Simulation summary

In experiments on Cs2O (R-3m), the band gap is 2.0 eV (approximate). Calculations on anti-CdCl2-type Cs2O with r²SCAN+rVV10 yield a computed electronic band gap of 1.58 eV.
Calculations on UHg2O4 (C2/m, monoclinic) with DFT-HSE06 yield a computed electronic band gap of 1.86 eV.
With DFT-PBEsol, we obtain for Sn2Ni3Sb2 (Cm, monoclinic) a DOS near EF (about ±0.2 eV) of 0.413 states/eV per atom.
With PET-OMAD-S (machine-learned potential), we obtain for TlAgTe (Pnma, orthorhombic) (under biaxial strain of +0.8% in the (001) plane) an energy relative to the unstrained structure of 0.310 meV atom⁻¹ and a direction-averaged in-plane stress σip (positive for tension) of 0.225 GPa.
With SevenNet-l3i5 (machine-learned potential), we obtain for IrAgCu4 (Pm) a wavenumber of the lowest-lying optical phonon at the Brillouin zone centre (negative if imaginary) of 45.72 cm^-1.
Calculations on rock-salt NaF (at 4.5 GPa) with mBJ (remark: doubtful) yield a harmonic average of the effective mass of holes over crystal directions of 3.972 m0.
Calculations on ScNi2H6 (P6/mmm) (no spin) with DFT-r2SCAN yield a heat of formation of -0.30 eV/atom.
Calculations on Ta2AgRbO6 (Fm-3m, cubic) with DFT (LDA) yield a net magnetization of 0.00 Bohr magnetons per atom.
Calculations on Zr4RaS8 (R-3m, rhombohedral) with DFT-r2SCAN yield a transport spin polarization (negative if minority spins dominate) of 0.0 %, a minimum directional plasma frequency of 0.55 eV, a maximum plasma frequency over all directions of 3.12 eV, a bulk resistivity times mean free path, ρ0λ of 32.7 10⁻¹⁶ Ω m², a product of bulk resistivity and mean free path along the most favourable axis of 22.2 10⁻¹⁶ Ω m² and a resistivity–mean free path product along the least favorable axis of 563.2 10⁻¹⁶ Ω m².
With DFT (LDA), we obtain for Ni2LaSbO6 (P63/m, hexagonal) (compare: mixture) a V_LDA of 12.80 Å3/atom, an energy of formation ΔEf (DFT-LDA) of -1.871 eV/atom and a maximum local magnetic moment (LDA) of 1.44 Bohr magnetons.
With PET-MAD-S 1.6 (machine-learned potential), we obtain for TiTaRhAl (P4mm) a heat of formation of -0.45 eV/atom.
Calculations on the (001) face of MoFeGe2 (P21, monoclinic) (slab thickness = 9.8 Å) with DFT-PBE yield a surface energy per unit area of 1.82 J/m^2.
Calculations on W3Mo (Fm-3m, cubic) with PET-OMAD-S (machine-learned potential) yield a B0 of 287 GPa.
Calculations on Mn2KPSe (Cmcm, orthorhombic) with r²SCAN+rVV10 yield an atomic volume of 22.6 Å3/atom.
With DFT-PBEsol, we obtain for hcp Ag an ab-plane ρ × λ of 7.962 10⁻¹⁶ Ω m² and a c-axis resistivity–mean free path product of 8.733 10⁻¹⁶ Ω m².
Calculations on AlScN2 (R-3m, rhombohedral) with DFT (LDA) yield a B0 of 248 GPa.